Calculated properties

DFT-r2SCAN predicts that MoN (P63/mmc) has an electron phonon coupling lambda of 0.76, a three lowest branches share of lambda of 43 %, a superconducting temperature of 8.9 K, a superconducting temperature anisotropic of 9.6 K, a superconducting temperature by McMillan's formula of 9.9 K and a superconducting temperature by Allen and Dynes formula of 10 K. Experimentally, MoN (phase not stated) has a superconducting temperature of 12 K (approximate).

DFT-r2SCAN predicts that tetragonal HoPd₂Ge₂ (No. 139) has an electron phonon coupling lambda of 0.55, a three lowest branches share of lambda of 44 %, a superconducting temperature without 4f moments of 1.1 K, a superconducting temperature anisotropic without 4f moments of 1.2 K, a superconducting temperature by McMillan's formula without 4f moments of 1.3 K and a superconducting temperature by Allen and Dynes formula without 4f moments of 1.3 K.

DFT-r2SCAN predicts that rhombohedral Hf₂V₃Co (No. 166) has an electron phonon coupling lambda of 0.23, a three lowest branches share of lambda of 25 %, a superconducting temperature of 0.00 K, a superconducting temperature anisotropic of 0.00 K, a Sommerfeld coefficient with phonon enhancement of 7.3 mJ/(K² mol of formula units) and a states of both spins at Fermi level of 0.42 per eV per atom.

DFT-r2SCAN gives hexagonal Cu₅Si (No. 189) an electron phonon coupling lambda of 0.33, a three lowest branches share of lambda of 34 %, a superconducting temperature of 0.00 K, a superconducting temperature anisotropic of 0.00 K, a Sommerfeld coefficient with phonon enhancement of 5.8 mJ/(K² mol of formula units) and a states of both spins at Fermi level of 0.31 per eV per atom.